Q: What does r²SCAN give for WCl6 (tungsten hexachloride) in No. 148?
A: The magnetic moment per formula unit is 0.00 μB.